Task: estimate the HISS result for Ag2 Al5 (C2/m).
Answer: conventional cell volume (14 atoms) 234.8 Å³

Q: What does PET-OMAD-S+D3(BJ) (machine-learned potential) give for ZnSiN2 (zinc silicon nitride) (R-3m)?
A: The volume of the conventional unit cell (hexagonal axes, 12 atoms) is 100.0 Å³.

Q: What does PBE give for SnGeSi (Imm2)?
A: The volume of the conventional unit cell is 317.7 Å³ and the number of formula units Z is 4.

Q: What does r2SCAN give for Hf1 O6 Pb2 Zr1 (R3)?
A: The unit-cell volume (hexagonal axes) is 431.1 Å³ and the number of formula units Z is 3.

Task: estimate the PBEsol result for Bi2 Fe1 La1 O6 (R3).
Answer: unit cell volume (hexagonal axes, Z = 3) 440.7 Å³

Task: estimate the PBEsol result for InS (indium monosulfide) (I4/mcm).
Answer: conventional cell volume 386.8 Å³, number of atoms in the cell 16 and volume per atom 24.17 Å³

Q: What does PBE give for Ga2 Ge1 Pd6 (P-62m)?
A: The cell volume is 138.8 Å³ and the number of formula units Z is 1.

Q: What does PBE give for C1 Co2 Nb4 (Fd-3m)?
A: The cell volume V is 1605 Å³ and the number of formula units Z is 16.

Task: estimate the LDA result for CaMg5P4 (P-3m1).
Answer: volume of the conventional unit cell 195.5 Å³, number of formula units Z 1 and volume per atom 19.55 Å³

Q: What does r²SCAN+U+rVV10 give for Cs2MnAuBr6 (I4/mmm)?
A: The unit cell volume is 638.4 Å³, the number of formula units Z is 2 and the volume per atom is 31.92 Å³.

Task: estimate the r2SCAN result for K1 Nb1 O6 Sr1 Zr1 (F-43m).
Answer: volume of the conventional unit cell 542.2 Å³, number of formula units Z 4 and volume per atom 13.55 Å³

Task: estimate the r2SCAN result for Ba1 Li1 P1 (P63/mmc).
Answer: unit cell volume 154.1 Å³ and number of formula units Z 2

Task: estimate the r²SCAN+rVV10 result for Cu1 Mn1 P2 Zn1 (P2/m).
Answer: unit cell volume (10 atoms) 152.9 Å³

Q: What does PET-OMAD-S (machine-learned potential) give for As1 Sb1 Si1 Zn1 (I212121)?
A: The unit cell volume is 386.2 Å³ and the number of atoms in the cell is 16.

Q: What does PBEsol give for C1 N2 Nb2 Ti1 (P-3m1)?
A: The volume of the conventional unit cell (6 atoms) is 61.78 Å³.

Task: estimate the MACE-MPA-0 (machine-learned potential) result for C3 Ge4 Sn1 (P3m1).
Answer: cell volume V (8 atoms) 129.8 Å³

Q: What does r²SCAN+rVV10 give for LaZrAs (I4/mmm)?
A: The conventional cell volume is 296.3 Å³ and the number of formula units Z is 4.

Task: estimate the revPBE result for B21 W5 (P63/m).
Answer: cell volume V 451.4 Å³ and number of atoms in the cell 52

Q: What does r²SCAN+rVV10 give for In10Pb3Te3 (I4/mmm)?
A: The unit cell volume (Z = 2) is 936.6 Å³.

Q: What does r²SCAN+rVV10 give for Cs2C2O4 (Pbam)?
A: The volume of the unit cell (Z = 2) is 289.6 Å³ and the volume per atom is 18.10 Å³.

Q: What does r2SCAN give for Fe1 Rh2 Ti1 (P4/mmm)?
A: The volume of the unit cell (Z = 1) is 55.12 Å³.

Q: What does PBEsol give for Ba2 O1 Sn1 Sr1 (P4/mmm)?
A: The unit-cell volume (Z = 1) is 149.0 Å³.

Q: What does PET-OMat-S+D3(BJ) (machine-learned potential) give for wurtzite indium arsenide?
A: The conventional cell volume (Z = 2) is 114.4 Å³.

Q: What does r2SCAN give for MgCu2SiSTe3 (Cm)?
A: The volume of the unit cell (Z = 2) is 402.9 Å³.

Q: What does PET-OMat-S (machine-learned potential) give for corundum-type V2O3 (R-3c)?
A: The volume of the unit cell (hexagonal axes) is 321.7 Å³, the number of atoms in the cell is 30 and the volume per atom is 10.72 Å³.

Q: What does PET-OMat-S (machine-learned potential) give for Co1 Mn2 Ni1 (P4/mmm)?
A: The unit cell volume (4 atoms) is 48.22 Å³.

Task: estimate the PBEsol result for C1 Ge1 Re2 Y1 (Cmcm).
Answer: cell volume 315.6 Å³, number of formula units Z 4 and volume per atom 15.78 Å³

Q: What does SevenNet-0+D3(BJ) (machine-learned potential) give for Al1 Ga3 In2 N6 (P3m1)?
A: The unit cell volume (Z = 1) is 151.9 Å³.

Task: estimate the PET-MAD-S 1.6 (machine-learned potential) result for Nb1 Pd7 (I4/mmm).
Answer: volume of the conventional unit cell (16 atoms) 242.9 Å³

Task: estimate the LDA result for simple cubic tin.
Answer: unit cell volume (1 atom) 27.52 Å³ and volume per atom 27.52 Å³

Q: What does r2SCAN give for Ir2 Mg1 Na3 O6 (C2/m)?
A: The volume of the conventional unit cell (Z = 2) is 257.8 Å³ and the volume per atom is 10.74 Å³.

Q: What does r²SCAN+rVV10 give for zinc-blende PbTe (F-43m)?
A: The conventional cell volume is 378.8 Å³ and the number of atoms in the cell is 8.